When Sc4Ni3Si in Pmm2 is calculated with DFT-r2SCAN, the Sc 3d electron count per atom (filled states) is 1.9, the Sc 3d-band center vs. E<sub>F</sub> (occupied states) is -1.92 eV, the Ni 3d electron count per atom (filled states) is 8.9, the Ni 3d-band center vs. E<sub>F</sub> (occupied states) is -2.07 eV, the Si 3p electron count per atom (filled states) is 3.3 and the Si 3p-band center vs. E<sub>F</sub> (occupied states) is -2.87 eV.
We ran DFT-r2SCAN on TiMnB (titanium manganese boride) in P-62m and found that its Ti 3d projected DOS at the Fermi level (states/eV per Ti atom) is 0.47, its Mn 3d projected DOS at the Fermi level (states/eV per Mn atom) is 0.45 and its B 2p projected DOS at the Fermi level (states/eV per B atom) is 0.14.
We ran DFT-HSE06 on a neutral O vacancy in Na<sub>2</sub>MgGeO<sub>4</sub> in I-4 (O-rich limit) and found that its defect formation enthalpy ΔH<sub>f</sub> is 4.53 eV.
We ran DFT-r2SCAN on Y6InS4 in Cmcm and found that its (ρλ)_max (worst transport axis) is 63.4 ×10⁻¹⁶ Ω m².
We ran DFT-r2SCAN on Nb<sub>2</sub>Co<sub>2</sub>Au intermetallic in P4/mbm and found that its principal EFG component V<sub>zz</sub> at the Nb site is 5.53 ×10²¹ V/m², its Nb quadrupolar asymmetry parameter η<sub>Q</sub> is 0.90, its unsigned quadrupole coupling constant (QCC) of Nb is 42.8 MHz, its highest Nb NQR frequency is 6.64 MHz, its principal EFG component V<sub>zz</sub> at the Co site is 4.67 ×10²¹ V/m² and its Co quadrupolar asymmetry parameter η<sub>Q</sub> is 0.05.
We ran DFT-r2SCAN on PaBi in R-3m and found that its net magnetic moment μ is 0.00 μ_B/atom.
When a Nd-on-Pt substitution (NdPt) in rubidium hexachloroplatinate (Rb2PtCl6) in Fm-3m is calculated with r2SCAN+rVV10 with HSE06 band edges, the zero-phonon energy for electron capture at a centre of charge 0 is 2.05 eV, the reorganization energy for electron capture by the q = 0 defect is 1.18 eV, the mean energy of the phonons coupled to electron capture by a center of charge 0 is 21 meV, the lower limit of the Huang-Rhys parameter for electron capture at q = 0 is 56.8, the classical barrier for nonradiative electron capture in the 0 charge state is 0.16 eV and the emission peak energy for radiative electron capture in charge state 0 is 0.88 eV.
We ran DD-RSH-CAM with spin-orbit coupling on BiAsO3 in Pc and found that its computed minimum direct energy gap less the fundamental gap with the dielectric-dependent range-separated hybrid DD-RSH-CAM is 0.12 eV.
We ran DFT-r2SCAN on a neutral N vacancy in Sc<sub>4</sub>Ga<sub>2</sub>CN in P-3m1 (32 atoms/cell) and found that its mean radial shift ⟨Δr⟩ of the defect's first neighbours (negative if inward) is 0.094 Å and its maximum change in position of a host atom is 0.167 Å.
We ran r2SCAN+rVV10 on the Au(111) (Fm-3m)/CdF<sub>2</sub>(111) (Fm-3m) interface and found that its minimum interfacial distance is 2.64 Å and its interface dipole Δ is -0.259 eV.
When NbMoWReSe<sub>8</sub> in Pmm2 (ε<sub>biax</sub> = +1.5% in the (010) plane) is calculated with optB88-vdW, the N(E) within ~0.4 eV of E<sub>F</sub> is 0.433 states/eV per atom.
We ran DFT-r2SCAN on Zr<sub>3</sub>TeS<sub>5</sub> in P31m (remark: doubtful: it includes the strain energy of another functional's geometry) and found that its ΔH<sub>f</sub> is -1.70 eV/atom.